DFT results

DFT-r2SCAN predicts that Pt2Pd6Nb (#12) has a cell volume of 272.9 Å³ and a number of formula units Z of 2.

DFT-r2SCAN gives VNi2Se4 (#8) a unit cell volume (14 atoms) of 250.0 Å³.

DFT-r2SCAN gives SnInCa2 (#225) a unit cell volume (Z = 4) of 453.8 Å³ and a volume per atom of 28.36 Å³.

r2SCAN+D3(BJ) predicts that NbTaCSe2 (#156) has a unit cell volume (Z = 1) of 85.90 Å³.

DFT-r2SCAN gives SnPd3Sc (#63) a unit-cell volume of 338.6 Å³, a number of atoms in the cell of 20 and a volume per atom of 16.93 Å³.

DFT-PBEsol gives Rb2MgBr2Cl2 (I4/mmm) a unit cell volume of 420.9 Å³ and a number of formula units Z of 2.

DFT-r2SCAN gives Mg2BaP2 (#62) a unit cell volume of 486.8 Å³, a number of formula units Z of 4 and a volume per atom of 24.34 Å³.

WC gives MnV3Zr2 (#166) a volume of the conventional unit cell (hexagonal axes) of 279.8 Å³ and a number of atoms in the cell of 18.

DFT-HSE06 predicts that GaSe (#225) has a unit cell volume of 163.7 Å³, a number of atoms in the cell of 8 and a volume per atom of 20.46 Å³.

r2SCAN+U predicts that Mn2Mg11O13 (#71) has a cell volume V of 497.6 Å³ and a number of formula units Z of 2.

RPBE gives VTiC2 (#123) a unit cell volume (Z = 1) of 39.05 Å³ and a volume per atom of 9.762 Å³.

CHGNet 0.3.0 (machine-learned potential) gives B-Ta2O5 a unit cell volume of 349.5 Å³, a number of atoms in the cell of 28 and a volume per atom of 12.48 Å³.

HSEsol gives post-perovskite IrCaO3 a conventional cell volume of 219.3 Å³ and a number of formula units Z of 4.

DFT-r2SCAN gives Ba2NbO9P2F (#4) a conventional cell volume (30 atoms) of 461.1 Å³.

DFT-r2SCAN predicts that Cu3ErS3 (#148) has a conventional cell volume (hexagonal axes) of 721.6 Å³ and a number of atoms in the cell of 42.

DFT-PBEsol predicts that TiCa2S2Se2 (#139) has a cell volume (14 atoms) of 315.7 Å³ and a volume per atom of 22.55 Å³.